DFT results

Ga2AlPSb2 (No. 119) was studied in HSE06, where its unit cell volume equals 250.4 Å³ and its number of formula units Z equals 2. CoNiGeSi (No. 6) was studied in MACE-MPA-0 (machine-learned potential), where its unit cell volume (Z = 2) equals 100.6 Å³. Within r²SCAN, Ir6Sn5B2 (No. 189) is found to have a unit cell volume (13 atoms) of 214.9 Å³. TaRuAs (F-43m) was studied in LDA, where its unit cell volume (12 atoms) equals 202.6 Å³. As2O3 (No. 18) was studied in r²SCAN+D4, where its unit cell volume equals 191.0 Å³ and its number of formula units Z equals 2. Within r²SCAN, Ti2GaGe (P21/m) is found to have a unit cell volume of 129.0 Å³ and a number of formula units Z of 2. Within r²SCANh, KSbTe2 (C2/c) is found to have a unit cell volume of 653.8 Å³ and a number of atoms in the cell of 16. Within EAM (force field), Fe2Ni3 (No. 166) is found to have a unit cell volume (hexagonal axes, 15 atoms) of 163.5 Å³. Within MACE-MPA-0 (machine-learned potential), Ta2Mo3Ni (No. 166) is found to have a unit cell volume (hexagonal axes) of 287.4 Å³ and a number of atoms in the cell of 18. TiO (No. 189) was studied in PET-OMat-S (machine-learned potential), where its unit cell volume (Z = 3) equals 63.00 Å³. Fe3VSeS3 (No. 9) was studied in r²SCAN+D4, where its unit cell volume (32 atoms) equals 493.8 Å³ and its volume per atom equals 15.43 Å³. Within r²SCAN, calcite-type InBO3 is found to have a unit cell volume (hexagonal axes) of 314.7 Å³ and a number of atoms in the cell of 30. Cu16Cd7NiSn8Te16S16 (Fmm2) was studied in r²SCAN+rVV10, where its unit cell volume equals 6341 Å³ and its number of formula units Z equals 4. Within TM, Ni4SnSiO8 (No. 216) is found to have a unit cell volume of 575.1 Å³ and a number of atoms in the cell of 56. MnCoNi2 (Pmmm) was studied in MEAM (force field), where its unit cell volume (4 atoms) equals 45.27 Å³ and its volume per atom equals 11.32 Å³. Within PBEsol, Mg3CdF8 (C2/m) is found to have a unit cell volume of 287.7 Å³ and a number of formula units Z of 2. C15 TaCo2 was studied in HSEsol, where its unit cell volume equals 314.6 Å³ and its number of atoms in the cell equals 24. Zn3P2 (Pn-3m) was studied in SevenNet-l3i5 (machine-learned potential), where its unit cell volume (10 atoms) equals 186.5 Å³. Within HSE06, Na2SO4-V is found to have a unit cell volume (56 atoms) of 715.7 Å³ and a volume per atom of 12.78 Å³. TiSiC2 (No. 156) was studied in PET-OMAD-S (machine-learned potential), where its unit cell volume equals 92.94 Å³ and its number of atoms in the cell equals 8. NbO-type WN was studied in r²SCAN, where its unit cell volume equals 69.33 Å³ and its number of formula units Z equals 3. NiTe2 (No. 205) was studied in PBE+D3(BJ), where its unit cell volume equals 253.0 Å³ and its number of formula units Z equals 4. Within r²SCANh, L12 PdAu3 (Pm-3m) is found to have a unit cell volume (Z = 1) of 67.12 Å³. Within r²SCAN, Ag2Zn3ZrF12 (No. 123) is found to have a unit cell volume of 264.4 Å³ and a number of formula units Z of 1.